First-principles data

GGA-PBEsol run on CuInW2Se8 (space group C2/c) finished: density of states within about 0.4 eV of the Fermi level = 0.443 states/eV per atom
r2SCAN+rVV10 run on Na3NpPu2Se6 (space group C2/m) finished: energy of formation = -1.76 eV per atom